DFT results

HSE12 gives La4BiAs2Te (space group P2/m, monoclinic) a cell volume V of 256.9 Å³ and a number of formula units Z of 1. DFT-r2SCAN predicts that MgIn2ZnSn2 (space group Ibam, orthorhombic) has a cell volume V (24 atoms) of 590.4 Å³. DFT-r2SCAN gives Ti3O (space group P6/mmm, hexagonal) a cell volume V of 162.5 Å³, a number of formula units Z of 3 and a volume per atom of 13.54 Å³. DFT-HSE06 predicts that Pb3Zn3WO6(PO4)2 (space group P321) has a cell volume V of 321.1 Å³, a number of formula units Z of 1 and a volume per atom of 13.96 Å³. PET-OMat-S (machine-learned potential) gives Fe4Co3Ni (space group P4/mmm, tetragonal) a cell volume V (8 atoms) of 91.76 Å³. rVV10 gives BAl5N5As (space group P3m1) a cell volume V (12 atoms) of 144.2 Å³. MACE-MPA-0+D3(BJ) (machine-learned potential) predicts that K2SeCl2Br4 (space group I4/m) has a cell volume V (Z = 2) of 549.5 Å³ and a volume per atom of 30.53 Å³. GFN1-xTB (tight binding) predicts that MnP-type NiSi (space group Pnma, orthorhombic) (remark: doubtful: it relaxed to a cell whose proportions differ from the given one's by over 8%) has a cell volume V (Z = 4) of 111.3 Å³ and a volume per atom of 13.91 Å³. PBE+D3 gives alpha-Bi2O3 a cell volume V (Z = 4) of 330.0 Å³. r2SCAN+U predicts that Y3Fe4GaO12 (space group I-42d, tetragonal) has a cell volume V of 1896 Å³ and a number of atoms in the cell of 160. DFT-r2SCAN gives Ca2MnZnSb2F2 (space group P-4m2, tetragonal) a cell volume V (Z = 1) of 159.2 Å³. DFT-r2SCAN predicts that Zr6Cu3P8 (space group Pm, monoclinic) has a cell volume V of 298.2 Å³ and a number of atoms in the cell of 17. r2SCAN+D3(BJ) gives LaBr3 (space group Cmcm, orthorhombic) a cell volume V of 495.4 Å³ and a number of formula units Z of 4. DFT-r2SCAN gives CaLaPd4Sn2 (space group P-6m2, hexagonal) a cell volume V (8 atoms) of 171.5 Å³. rSCAN gives GaAlNAs (space group Pmm2, orthorhombic) a cell volume V of 64.12 Å³ and a number of atoms in the cell of 4. rev-vdW-DF2 predicts that In2Ga2AlN5 (space group R3m) has a cell volume V (hexagonal axes) of 390.5 Å³ and a number of formula units Z of 3. DFT-r2SCAN gives SrAuSi (space group Pmma, orthorhombic) a cell volume V of 147.5 Å³, a number of atoms in the cell of 6 and a volume per atom of 24.59 Å³. DFT-PBE gives Hf2ZrTi3C2N4 (space group Amm2) a cell volume V of 266.1 Å³ and a number of formula units Z of 2. DFT-PBEsol predicts that BaSnS2 (space group Pm, monoclinic) has a cell volume V of 108.0 Å³, a number of atoms in the cell of 4 and a volume per atom of 26.99 Å³. DFT (LDA) predicts that TeSe (space group C2, monoclinic) has a cell volume V (Z = 6) of 322.8 Å³. DFT-PBEsol gives TaNbRu2Co4 (space group Pmm2, orthorhombic) a cell volume V (8 atoms) of 100.1 Å³. DFT (LDA) gives HgCdTe2 (space group Cm, monoclinic) a cell volume V of 534.4 Å³ and a number of formula units Z of 4. DFT-r2SCAN predicts that WRe3 (space group P63/mmc, hexagonal) has a cell volume V of 120.5 Å³, a number of atoms in the cell of 8 and a volume per atom of 15.06 Å³. DFT-r2SCAN gives KO8 (space group F222) a cell volume V (Z = 4) of 542.8 Å³.